Computed values

Formula	Space group	System	Functional	Result	observed
NaFeO$_{3}$	R-3, no. 148	-	r²SCAN+U shifted to the HSE06 gap	theoretical absorption onset relative to the band gap 0.16 eV; optical absorption edge at 10 μm⁻¹ (direct transitions only) 2.73 eV; direct absorption coefficient at 589 nm 0.00 per μm; ideal solar cell efficiency for a 0.5 μm thick absorber with direct absorption only 7.7 %	-
LaRuGa$_{4}$	Cmcm, no. 63	-	r2SCAN meta-GGA	volume-normalized absorption cross section of a small nanosphere in water (400–700 nm) 15 μm²/μm³; volume-normalized absorption cross section of a small nanosphere in water (700–1350 nm) 4.5 μm²/μm³	-
Co$_{2}$FeGa	Fm-3m, no. 225	-	r2SCAN meta-GGA	bulk modulus 203 GPa	-
Cd$_{2}$FePuO$_{6}$	R-3, no. 148	-	r²SCAN+U	m(Fe) 4.00 μ_B; m(Pu) 2.95 μ_B; m(O) 0.04 μ_B	-
ordered ZnGe$_{0.5}$Si$_{0.5}$Sb$_{0.5}$P$_{1.5}$	P1, no. 1	-	DFT (PBEsol)	lowest zone-centre optic mode frequency (negative when imaginary) 77.55 1/cm	-
In$_{2}$Ge$_{2}$O$_{7}$ (indium germanate)	C2/m, no. 12	at 9 GPa	DSH	theoretical bandgap energy 5.55 eV	In2Ge2O7 (C2/m) at ambient pressure: band gap 4.43 eV
Au2O3	Fdd2	F on O's site, site 8a at 0 0 0.06	r²SCAN with HSE06 band edges	ZPL for capture of a valence-band hole (initial charge state 0) 1.52 eV; relaxation energy for hole capture in charge state 0 0.16 eV; average phonon energy for hole capture in charge state 0 46 meV; lower-bound Huang-Rhys factor for capture of a hole by the defect with charge 0 3.5; classical energy barrier for hole capture by multiphonon emission at charge 0 2.84 eV; emission peak energy for radiative hole capture in charge state 0 1.36 eV	-
Pb2(BO3)Br	P321	Br vacancy, in the growth that favours it most	r²SCAN with HSE06 band edges	formation energy at the VBM for charge state +1 -1.96 eV; formation energy at the VBM for charge state 0 1.45 eV; formation energy at the VBM for charge state -1 5.16 eV	-
(01-18) TaV$_{2}$C$_{2}$ surface	R-3m, no. 166	-	DFT-LDA	work function 4.08 eV	-
C$_{8}$H$_{8}$INO$_{4}$S	P-1, no. 2	-	r²SCAN+rVV10 shifted to the HSE06 gap	optical absorption edge at 1 μm⁻¹ (direct transitions only) 4.50 eV; theoretical absorption onset relative to the band gap 0.04 eV; optical absorption edge at 10 μm⁻¹ (direct transitions only) 4.58 eV; direct absorption coefficient at 589 nm 0.00 per μm; ideal solar cell efficiency for a 0.5 μm thick absorber with direct absorption only 0.0 %	-
Cs$_{2}$AgH$_{3}$	C2/c, no. 15	-	r2SCAN meta-GGA	n-type DOS effective mass 0.69 m_e; effective conduction band density of states (300 K) 1.4e+19 cm^-3; ΔE to next CB 1.00 eV; hole effective mass 2.4 m_e; hole DOS mass m$_{dh}$ 6.5 m_e; VB effective density of states at 300 K 4.1e+20 cm^-3	-
TlIrP2S7	C2	-	r2SCAN meta-GGA	formation enthalpy -0.39 eV atom⁻¹	-